We ran DFT-r2SCAN on rhombohedral SmScAs$_{2}$ (space group #166) and found that its unit cell volume (hexagonal axes, Z = 3) is 285.4 Å³.
We ran DFT-r2SCAN on orthorhombic SrZn$_{2}$O$_{3}$ (space group #36) and found that its unit cell volume is 339.6 Å³ and its number of formula units Z is 4.
When monoclinic SrZnTe$_{2}$ (space group #11) is calculated with DFT-r2SCAN, the cell volume (48 atoms) is 1606 Å³.
We ran DFT-PBEsol on tetragonal Hg$_{2}$SiSe$_{4}$ (space group #82) and found that its volume of the conventional unit cell is 356.9 Å³ and its number of formula units Z is 2.
We ran r²SCAN+U on tetragonal Rb$_{4}$Ni$_{3}$F$_{10}$ (space group #139) and found that its unit cell volume is 500.5 Å³, its number of atoms in the cell is 34 and its volume per atom is 14.72 Å³.
We ran DFT-PBEsol on trigonal Ag$_{7}$Cu$_{2}$Sn$_{3}$ (space group #156) and found that its cell volume (Z = 1) is 215.8 Å³.
When tetragonal OsAl$_{2}$ (space group #139) is calculated with BLYP, the cell volume (Z = 2) is 87.06 Å³.
When tetragonal LiAlTe$_{2}$ (lithium aluminum telluride) (space group #92) is calculated with r²SCAN+rVV10, the unit cell volume is 491.8 Å³ and the number of formula units Z is 4.
When rhombohedral Pt$_{2}$SnSiSe$_{2}$ (space group #146) is calculated with r²SCAN+rVV10, the unit cell volume (hexagonal axes, 72 atoms) is 1381 Å³.
When monoclinic Y$_{4}$Si$_{3}$GeO$_{14}$ (space group #6) is calculated with DFT-r2SCAN, the unit cell volume is 287.6 Å³ and the number of formula units Z is 1.
We ran PET-MAD-S 1.6 (machine-learned potential) on orthorhombic B$_{4}$PAsSb$_{2}$ (space group #25) and found that its unit cell volume is 121.7 Å³ and its number of formula units Z is 1.
We ran PBEsol+D3 on trigonal LuAl$_{2}$Si$_{2}$ (space group #164) and found that its unit cell volume (5 atoms) is 92.86 Å³.
We ran r²SCAN+U on Rb2Co4O7 (space group C2) and found that its unit cell volume (26 atoms) is 406.1 Å³.
When C15 HfNi$_{2}$ (space group #227) is calculated with SevenNet-l3i5 (machine-learned potential), the unit cell volume (Z = 8) is 330.1 Å³ and the volume per atom is 13.75 Å³.
When orthorhombic NbRuWTe$_{6}$ (space group #31) is calculated with r²SCAN+rVV10, the volume of the conventional unit cell is 931.7 Å³ and the number of formula units Z is 4.
We ran r²SCAN+rVV10 on monoclinic Na$_{2}$CdUTe$_{4}$ (space group #10) and found that its unit cell volume (Z = 1) is 246.8 Å³.
We ran DFT-PBEsol on Hf4Ni4Si5Ge3 (space group Cm) and found that its unit cell volume is 468.4 Å³ and its number of atoms in the cell is 32.
When K2GeSe3 (space group P-1) is calculated with DFT-r2SCAN, the cell volume (Z = 2) is 383.2 Å³.
We ran PET-OMAD-S (machine-learned potential) on Sc4Se3Te3 (space group C2) and found that its unit cell volume (20 atoms) is 505.2 Å³ and its volume per atom is 25.26 Å³.
We ran DFT (LDA) on orthorhombic La$_{3}$LuS$_{4}$ (space group #65) and found that its unit-cell volume (16 atoms) is 361.1 Å³.
When tetragonal Ti$_{2}$NbN$_{3}$ (space group #139) is calculated with PET-OMAD-S (machine-learned potential), the conventional cell volume (Z = 2) is 116.9 Å³.
When cubic MgPtPdSn (space group #216) is calculated with DFT-HSE06, the cell volume V (Z = 4) is 268.0 Å³.
When rhombohedral SiSn (space group #160) is calculated with PET-OMat-S (machine-learned potential), the cell volume (hexagonal axes) is 1175 Å³ and the number of atoms in the cell is 42.
We ran revPBE on triclinic WOF$_{4}$ (tungsten oxide tetrafluoride) (space group #2) (remark: it relaxed far from the starting structure) and found that its volume of the unit cell (Z = 4) is 679.9 Å³ and its volume per atom is 28.33 Å³.
We ran DFT-HSE06 on orthorhombic In$_{2}$NbVO$_{8}$ (space group #38) and found that its unit cell volume (24 atoms) is 342.2 Å³ and its volume per atom is 14.26 Å³.
We ran mBEEF on cubic NaLiS (space group #216) and found that its unit cell volume (12 atoms) is 229.2 Å³ and its volume per atom is 19.10 Å³.
When trigonal Sn$_{3}$MoS$_{6}$Se$_{2}$ (space group #156) is calculated with rVV10, the volume of the conventional unit cell (Z = 1) is 279.7 Å³.
When Cu3Au-type ScPt$_{3}$ is calculated with DFT-PBE, the unit-cell volume is 64.28 Å³, the number of formula units Z is 1 and the volume per atom is 16.07 Å³.
We ran DFT-r2SCAN on SnPN3 (space group Amm2) and found that its conventional cell volume is 137.2 Å³ and its number of atoms in the cell is 10.
When triclinic W$_{4}$Nb (space group #2) is calculated with PET-OMat-S (machine-learned potential), the unit cell volume (5 atoms) is 82.65 Å³.
When FeTiS (space group F-43m) is calculated with DFT-HSE06, the conventional cell volume (Z = 4) is 152.8 Å³.
When tetragonal Zn(NO$_{3}$)$_{2}$ (zinc(II) nitrate) (space group #122) is calculated with r²SCAN+U+rVV10, the volume of the unit cell (36 atoms) is 498.6 Å³ and the volume per atom is 13.85 Å³.